Calculated properties

Within r²SCAN, AgScSe2 in P-3m1 is found to have a magnetic moment per formula unit of 0.00 μB.

Within r²SCAN, FeGe in Pnma is found to have a magnetic moment of 2.0 μB per formula unit.

Within PBE+U, RbK2Co3F9 in P1 (remark: another spin order may be lower) is found to have a magnetic moment of 6.0 μB/formula unit.

MgZnCo2F10 in C2 was studied in WC (remark: another spin order may be lower), where its total magnetic moment per formula unit equals 8.00 μB.

Sm3S4 in I-43d was studied in HSE06 (remark: other calculations of this phase find no net moment), where its magnetic moment per formula unit equals 16.00 μB.

KTaS3 in P63mc was studied in HSEsol, where its magnetic moment per formula unit equals 0.00 μB.

Within r²SCAN+rVV10, ZnInAsTe in R3m is found to have a magnetic moment per formula unit of 0.00 μB.

SrRh2BP in P4/nmm was studied in r²SCAN, where its net magnetic moment equals 0.00 μB per formula unit.